Calculated properties

Ti4SiN2 (space group Cmcm) was studied in DFT (PBEsol), where its ωp,min over all directions equals 2.00 eV, its intraband plasma frequency maximised over crystal directions equals 4.09 eV, its ħω_p,a equals 4.09 eV, its plasma frequency along the b axis equals 2.00 eV, its unscreened plasma frequency along c equals 2.94 eV and its square root of the Fermi-surface average of v_F² equals 2.96 10⁵ m/s.
Within r2SCAN meta-GGA, Ta3SeS8 (space group P2_1/m) is found to have an ωp,min over all directions of 1.05 eV, an intraband plasma frequency maximised over crystal directions of 8.00 eV, a ħω_p,a of 8.00 eV, a plasma frequency along the b axis of 3.50 eV, an unscreened plasma frequency along c of 1.49 eV and a square root of the Fermi-surface average of v_F² of 8.95 10⁵ m/s.